{"compound": "Cr3CoMg2S8", "space_group": "R-3m, #166", "system": "300 K", "method": "r²SCAN", "frequency at which the normalised accumulated lattice thermal conductivity reaches 50% [cm-1]": 64, "frequency at which the normalised accumulated lattice thermal conductivity reaches 90% [cm-1]": 165}
{"compound": "VTi3C2Sb2", "space_group": "P3m1, #156", "method": "r²SCAN", "electric field gradient V_zz at V [×10²¹ V/m²]": 0.57, "EFG asymmetry parameter η at the V site": 0.00, "absolute value of the nuclear quadrupole coupling constant of vanadium [MHz]": 0.718, "highest V NQR frequency [MHz]": 0.154}
{"compound": "Au5Bi2F21", "space_group": "P-1, #2", "method": "r²SCAN", "energy above hull (E_hull) [meV/atom]": 0.0, "crystal binding energy relative to isolated atoms [eV per atom]": 3.03, "density [g cm⁻³]": 6.86, "formation enthalpy with spin-orbit coupling [eV per atom]": -1.571}
{"compound": "MnFeCo6", "space_group": "Amm2", "method": "r2SCAN + spin-orbit coupling", "magnetocrystalline anisotropy energy per unit volume [MJ/m³]": 0.24, "magnetic anisotropy energy (MAE) [meV per magnetic atom]": 0.017, "magnetocrystalline anisotropy field μ₀H_A [T]": 0.26, "magnetic hardness parameter": 0.24, "upper bound on (BH)_max [kJ/m³]": 424, "spin magnetization μ₀M [T]": 2.28}
{"compound": "Pt9MnSc2", "space_group": "I4/mmm, #139", "system": "ordered, space group I4/mmm, 67% unlike pairs", "method": "PBEsol+DMFT", "remark": "not the ground state", "max. long-lived d moment (PM state) [Bohr magnetons]": 3.915, "max. instantaneous d moment [Bohr magnetons]": 4.012}
{"compound": "InY3N2", "space_group": "P6_3/mmc, #194", "system": "Hf-for-Y substitution (HfY) (6-fold site), site fraction 1/18", "method": "r²SCAN", "substitutional energy [eV]": 0.40}
{"compound": "ZnCu3Zr", "space_group": "P2_1/m, #11", "method": "r²SCAN", "atomic volume [A^3/atom]": 14.2}
{"compound": "KSrAsCl6", "space_group": "P312", "method": "HSE06", "theoretical E_g [eV]": 4.46}